Calculated properties

Task: estimate the DFT (r2SCAN) result for Na3TaSe4 (I-42m).
Answer: cell volume V (Z = 2) 513.4 Å³

Task: estimate the DFT (r2SCAN) result for Ga$_{2}$BeGeN$_{4}$ (I$\bar{4}$, No. 82).
Answer: volume of the unit cell 164.0 Å³ and number of formula units Z 2

Q: What does BEEF-vdW give for MoVW$_{2}$C$_{4}$ (R3m, No. 160)?
A: The cell volume (hexagonal axes, 24 atoms) is 243.7 Å³.

Q: What does DFT (LDA) give for rhombohedral Bi$_{2}$Se$_{3}$ (R$\bar{3}$m, No. 166)?
A: The volume of the conventional unit cell (hexagonal axes) is 414.0 Å³, the number of atoms in the cell is 15 and the volume per atom is 27.60 Å³.

Q: What does DFT (LDA) give for IrYP$_{2}$ (I$\bar{4}$m2, No. 119)?
A: The unit cell volume (8 atoms) is 140.2 Å³.

Q: What does DFT (r2SCAN) give for CoPtO2 (R-3m)?
A: The cell volume (hexagonal axes) is 122.9 Å³ and the number of formula units Z is 3.

Task: estimate the DFT-PBEsol result for Si$_{4}$Ge$_{3}$C (P$\bar{4}$3m, No. 215).
Answer: cell volume V (Z = 1) 143.3 Å³

Task: estimate the r2SCAN+U result for V$_{2}$AlO$_{4}$ (C2/m, No. 12).
Answer: unit cell volume (Z = 8) 565.0 Å³

Q: What does PET-OMAD-S (machine-learned potential) give for Na3SbS2Se2 (Fmm2)?
A: The cell volume is 773.1 Å³, the number of formula units Z is 4 and the volume per atom is 24.16 Å³.

Q: What does rSCAN give for CaSr$_{2}$BaSb$_{2}$O (I4mm, No. 107)?
A: The unit-cell volume (14 atoms) is 439.9 Å³.

Task: estimate the hybrid DFT (HSE06) result for NaCO3 (R-3c).
Answer: unit cell volume (hexagonal axes) 390.3 Å³ and number of atoms in the cell 30

Q: What does MACE-MPA-0 (machine-learned potential) give for AlGa$_{2}$Sc$_{2}$N$_{5}$ (I4mm, No. 107)?
A: The volume of the unit cell is 207.0 Å³ and the number of formula units Z is 2.

Q: What does DFT (r2SCAN) give for Au$_{4}$Ag$_{3}$Mg (I4/mmm, No. 139)?
A: The volume of the conventional unit cell is 276.8 Å³, the number of formula units Z is 2 and the volume per atom is 17.30 Å³.

Q: What does r2SCAN+rVV10 give for AlPd$_{2}$Fe$_{2}$ (R$\bar{3}$m, No. 166)?
A: The unit cell volume (hexagonal axes) is 202.3 Å³, the number of formula units Z is 3 and the volume per atom is 13.49 Å³.

Q: What does r2SCANh+SOC give for HgCd$_{2}$Se$_{2}$Te (Cm, No. 8)?
A: The unit cell volume (Z = 4) is 737.9 Å³.

Q: What does SevenNet-0 (machine-learned potential) give for C (R$\bar{3}$, No. 148) (remark: doubtful)?
A: The unit cell volume (hexagonal axes) is 134.3 Å³, the number of atoms in the cell is 24 and the volume per atom is 5.596 Å³.